Crystal; Symmetry; Method; Result
Ho2SiAt2; R-3m; r2SCAN+rVV10; "electron DOS effective mass 1.5 m₀; effective density of states for electrons at T = 300 K 4.8e+19 cm⁻³; energy separation between the two lowest conduction bands 2.62 eV; hole effective mass mp* 0.66 m₀; m*_DOS,h 1.4 m₀; effective density of states at the valence band edge at 300 K 4.1e+19 cm⁻³"
Ag4TiTe4; I-42m; r2SCAN+rVV10; "electron DOS effective mass 3.1 m₀; effective density of states for electrons at T = 300 K 1.4e+20 cm⁻³; energy separation between the two lowest conduction bands 0.03 eV; hole effective mass mp* 1.1 m₀; m*_DOS,h 2.6 m₀; effective density of states at the valence band edge at 300 K 1.1e+20 cm⁻³"
C9H9NO5S; P-1; r2SCAN+rVV10; "electron DOS effective mass 8.8 m₀; effective density of states for electrons at T = 300 K 6.6e+20 cm⁻³; energy separation between the two lowest conduction bands 0.36 eV; hole effective mass mp* 19 m₀; m*_DOS,h 14 m₀; effective density of states at the valence band edge at 300 K 1.3e+21 cm⁻³"
CuMgCoO4; Imma; r2SCAN+U; "electron DOS effective mass 3.1 m₀; effective density of states for electrons at T = 300 K 1.4e+20 cm⁻³; energy separation to the next conduction band of the same spin 0.00 eV; hole effective mass mp* 2.3 m₀; m*_DOS,h 6.1 m₀; effective density of states at the valence band edge at 300 K 3.8e+20 cm⁻³"
Ba3Al2P4; Pnma; r2SCAN+rVV10; "electron DOS effective mass 1.1 m₀; effective density of states for electrons at T = 300 K 2.9e+19 cm⁻³; energy separation between the two lowest conduction bands 0.01 eV; hole effective mass mp* 1.4 m₀; m*_DOS,h 1.9 m₀; effective density of states at the valence band edge at 300 K 6.7e+19 cm⁻³"
K2CaZnP2; Ibam; r2SCAN+rVV10; "electron DOS effective mass 0.41 m₀; effective density of states for electrons at T = 300 K 6.7e+18 cm⁻³; energy separation between the two lowest conduction bands 0.20 eV; hole effective mass mp* 1.2 m₀; m*_DOS,h 2.3 m₀; effective density of states at the valence band edge at 300 K 9e+19 cm⁻³"
CoCrO3; R-3; r2SCAN+U; "electron DOS effective mass 15 m₀; effective density of states for electrons at T = 300 K 1.4e+21 cm⁻³; energy separation to the next conduction band of the same spin 0.00 eV; hole effective mass mp* 5.3 m₀; m*_DOS,h 5.2 m₀; effective density of states at the valence band edge at 300 K 3e+20 cm⁻³"
VO(S2O7)(SO4); P-1; r2SCAN+rVV10; "electron DOS effective mass 10 m₀; effective density of states for electrons at T = 300 K 8.5e+20 cm⁻³; energy separation to the next conduction band of the same spin 0.00 eV; exchange splitting between the conduction band minima of the two spin channels 1.51 eV; hole effective mass mp* 6.2 m₀; m*_DOS,h 6.7 m₀"
CaYbH2Cl2; P4mm; r²SCAN; "electron DOS effective mass 0.67 m₀; effective density of states for electrons at T = 300 K 1.4e+19 cm⁻³; energy separation between the two lowest conduction bands 1.07 eV; energy separation ΔE to the next valence band 0.00 eV"
Mn2SnF6; P-31m; r2SCAN+U; "electron DOS effective mass 0.72 m₀; effective density of states for electrons at T = 300 K 1.5e+19 cm⁻³; energy separation to the next conduction band of the same spin 1.12 eV; hole effective mass mp* 7.1 m₀; m*_DOS,h 7.0 m₀; effective density of states at the valence band edge at 300 K 4.6e+20 cm⁻³"
C4H7NO4; C2/c; r2SCAN+rVV10; "electron DOS effective mass 4.0 m₀; effective density of states for electrons at T = 300 K 2e+20 cm⁻³; energy separation between the two lowest conduction bands 0.17 eV; hole effective mass mp* 3.4 m₀; m*_DOS,h 5.7 m₀; effective density of states at the valence band edge at 300 K 3.4e+20 cm⁻³"
K3Tb(PO4)2; P21/m; r²SCAN; "electron DOS effective mass 0.65 m₀; effective density of states for electrons at T = 300 K 1.3e+19 cm⁻³; energy separation between the two lowest conduction bands 0.43 eV; hole effective mass mp* 10 m₀; m*_DOS,h 17 m₀; effective density of states at the valence band edge at 300 K 1.7e+21 cm⁻³"
InSnVCl6; P312; r2SCAN+U+rVV10; "electron DOS effective mass 3.6 m₀; effective density of states for electrons at T = 300 K 1.7e+20 cm⁻³; energy separation to the next conduction band of the same spin 1.41 eV; exchange splitting between the conduction band minima of the two spin channels 1.54 eV; hole effective mass mp* 2.3 m₀; m*_DOS,h 3.3 m₀"
AgIn(SeO4)2; R-3; r²SCAN; "electron DOS effective mass 0.38 m₀; effective density of states for electrons at T = 300 K 5.9e+18 cm⁻³; energy separation between the two lowest conduction bands 2.35 eV; hole effective mass mp* 4.4 m₀; m*_DOS,h 14 m₀; effective density of states at the valence band edge at 300 K 1.3e+21 cm⁻³"
C10H12Br10S8; P-1; r2SCAN+rVV10; "electron DOS effective mass 6.5 m₀; effective density of states for electrons at T = 300 K 4.2e+20 cm⁻³; energy separation between the two lowest conduction bands 0.21 eV; hole effective mass mp* 2.1 m₀; m*_DOS,h 2.1 m₀; effective density of states at the valence band edge at 300 K 7.8e+19 cm⁻³"
BaSe2; I41/amd; r2SCAN+rVV10; "electron DOS effective mass 0.43 m₀; effective density of states for electrons at T = 300 K 7.1e+18 cm⁻³; energy separation between the two lowest conduction bands 0.41 eV; hole effective mass mp* 0.82 m₀; m*_DOS,h 2.6 m₀; effective density of states at the valence band edge at 300 K 1.1e+20 cm⁻³"
C14H14CdN2O5S2; C2/c; r2SCAN+rVV10; "electron DOS effective mass 2.9 m₀; effective density of states for electrons at T = 300 K 1.3e+20 cm⁻³; energy separation between the two lowest conduction bands 0.00 eV; hole effective mass mp* 11 m₀; m*_DOS,h 9.4 m₀; effective density of states at the valence band edge at 300 K 7.3e+20 cm⁻³"
CsZnF3; P63/mmc; r²SCAN; "electron DOS effective mass 0.51 m₀; effective density of states for electrons at T = 300 K 9.1e+18 cm⁻³; energy separation between the two lowest conduction bands 2.69 eV; hole effective mass mp* 8.3 m₀; m*_DOS,h 14 m₀; effective density of states at the valence band edge at 300 K 1.3e+21 cm⁻³"
C16H18; P21/c; r2SCAN+rVV10; "electron DOS effective mass 1.6 m₀; effective density of states for electrons at T = 300 K 5e+19 cm⁻³; energy separation between the two lowest conduction bands 0.07 eV; hole effective mass mp* 5.5 m₀; m*_DOS,h 5.4 m₀; effective density of states at the valence band edge at 300 K 3.2e+20 cm⁻³"
MgCuP; P63mc; r²SCAN; "electron DOS effective mass 2.3 m₀; effective density of states for electrons at T = 300 K 8.9e+19 cm⁻³; energy separation between the two lowest conduction bands 0.23 eV; hole effective mass mp* 0.51 m₀; m*_DOS,h 0.87 m₀; effective density of states at the valence band edge at 300 K 2e+19 cm⁻³"
Cd2TeO5; C2/c; r²SCAN; "electron DOS effective mass 0.23 m₀; effective density of states for electrons at T = 300 K 2.7e+18 cm⁻³; energy separation between the two lowest conduction bands 3.33 eV; hole effective mass mp* 2.6 m₀; m*_DOS,h 3.0 m₀; effective density of states at the valence band edge at 300 K 1.3e+20 cm⁻³"
Rb5SbO4Cl2; Amm2; r2SCAN+rVV10; "electron DOS effective mass 0.54 m₀; effective density of states for electrons at T = 300 K 1e+19 cm⁻³; energy separation between the two lowest conduction bands 2.07 eV; hole effective mass mp* 4.9 m₀; m*_DOS,h 13 m₀; effective density of states at the valence band edge at 300 K 1.2e+21 cm⁻³"
ordered CdSnAs1.5P0.5; C2; r2SCAN+rVV10; "electron DOS effective mass 0.025 m₀; effective density of states for electrons at T = 300 K 9.7e+16 cm⁻³; energy separation between the two lowest conduction bands 1.30 eV; hole effective mass mp* 0.31 m₀; m*_DOS,h 0.40 m₀; effective density of states at the valence band edge at 300 K 6.3e+18 cm⁻³"
K2CaThTe4; P2/m; r2SCAN+rVV10; "electron DOS effective mass 1.1 m₀; effective density of states for electrons at T = 300 K 2.7e+19 cm⁻³; energy separation between the two lowest conduction bands 0.81 eV; hole effective mass mp* 0.96 m₀; m*_DOS,h 1.2 m₀; effective density of states at the valence band edge at 300 K 3.2e+19 cm⁻³"
Rb2Ag(CO3)2; C2/m; r²SCAN; "electron DOS effective mass 6.9 m₀; effective density of states for electrons at T = 300 K 4.6e+20 cm⁻³; energy separation to the next conduction band of the same spin 3.74 eV; hole effective mass mp* 0.50 m₀; m*_DOS,h 5.7 m₀; effective density of states at the valence band edge at 300 K 3.4e+20 cm⁻³"
PbHCl3; P-1; r2SCAN+rVV10; "electron DOS effective mass 2.1 m₀; effective density of states for electrons at T = 300 K 7.4e+19 cm⁻³; energy separation between the two lowest conduction bands 0.53 eV; hole effective mass mp* 2.2 m₀; m*_DOS,h 3.8 m₀; effective density of states at the valence band edge at 300 K 1.9e+20 cm⁻³"
Mn(BH4)2; P-4n2; r²SCAN; "electron DOS effective mass 2.7 m₀; effective density of states for electrons at T = 300 K 1.1e+20 cm⁻³; energy separation to the next conduction band of the same spin 0.36 eV; hole effective mass mp* 8.5 m₀; m*_DOS,h 6.4 m₀; effective density of states at the valence band edge at 300 K 4.1e+20 cm⁻³"
CsSbO3; R-3; r²SCAN; "electron DOS effective mass 0.46 m₀; effective density of states for electrons at T = 300 K 7.8e+18 cm⁻³; energy separation between the two lowest conduction bands 2.50 eV; hole effective mass mp* 8.1 m₀; m*_DOS,h 18 m₀; effective density of states at the valence band edge at 300 K 1.9e+21 cm⁻³"
Li9CrN5; P-1; r²SCAN; "electron DOS effective mass 9.5 m₀; effective density of states for electrons at T = 300 K 7.3e+20 cm⁻³; energy separation between the two lowest conduction bands 0.00 eV; hole effective mass mp* 6.9 m₀; m*_DOS,h 11 m₀; effective density of states at the valence band edge at 300 K 9.8e+20 cm⁻³"
C12H14O5S; P-1; r2SCAN+rVV10; "electron DOS effective mass 7.2 m₀; effective density of states for electrons at T = 300 K 4.8e+20 cm⁻³; energy separation between the two lowest conduction bands 0.12 eV; hole effective mass mp* 7.4 m₀; m*_DOS,h 7.1 m₀; effective density of states at the valence band edge at 300 K 4.8e+20 cm⁻³"
KTl2TmCl6; R-3; r2SCAN+rVV10; "electron DOS effective mass 0.81 m₀; effective density of states for electrons at T = 300 K 1.8e+19 cm⁻³; energy separation between the two lowest conduction bands 0.66 eV; hole effective mass mp* 3.8 m₀; m*_DOS,h 4.3 m₀; effective density of states at the valence band edge at 300 K 2.2e+20 cm⁻³"
C7H15NO10Zn; P-1; r2SCAN+rVV10; "electron DOS effective mass 8.1 m₀; effective density of states for electrons at T = 300 K 5.8e+20 cm⁻³; energy separation between the two lowest conduction bands 0.10 eV; hole effective mass mp* 16 m₀; m*_DOS,h 16 m₀; effective density of states at the valence band edge at 300 K 1.5e+21 cm⁻³"